crystal; symmetry; theory; acoustic phonons' share of the holes' resistance, to the nearest 5% [%]; momentum relaxation time of holes [fs]; hole mobility along c, where the crystal is tetragonal, trigonal or hexagonal [cm²/(V s)]; hole mobility from full matrix elements, along the best axis [cm²/(V s)]; size of the Seebeck coefficient with 10¹⁸ holes per cm³, by that model [μV/K]; holes' density-of-states mass on HSE06's bands [mₑ]
chalcopyrite CuBSe2; I-42d; PBEsol, with HSE06's band energies; 5; 210; 990; 990; 360; 0.58